trigonal Al2AsSb (#156) was studied in PBE, where its cell volume V equals 107.6 Å³ and its number of formula units Z equals 1. Mn9Si7N16 (P-4) was studied in r2SCAN, where its cell volume V (32 atoms) equals 340.2 Å³.